Computed values

When K2MgCdBr6 (Pmn21) (gap: G0W0, wavelength: 589, thickness: 500) is calculated with G0W0 from r2SCAN, the one-shot GW gap E_g to which the spectrum is adjusted is 5.68 eV.